Simulation summary

Sr2AgPdNi8 in P-6m2; rSCAN (remark: doubtful; another spin order may be lower); total spin moment 4.46 μB/formula unit
NbNiP in Pnma; r2SCAN; magnetic moment per formula unit 0.00 μB
PtNi2 in Immm; LDA; total spin moment 1.57 μB/formula unit
Pb2Ir2O5 in P4/mmm; PBE (remark: another spin order may be lower); magnetic moment per formula unit 0.90 μB
Tl₂NpCl₆ in P2₁/c; r2SCAN+U; magnetic moment 3.00 μB/formula unit
VMo2O6 in P42/mnm; r2SCAN+U; total magnetic moment 5.00 μB per formula unit
La₂Ga₂Br in R-3m; PBE; net magnetic moment per formula unit 0.00 μB
Zn₃InMnO₆ in Cm; PBE+U; total spin moment 0.00 μB/formula unit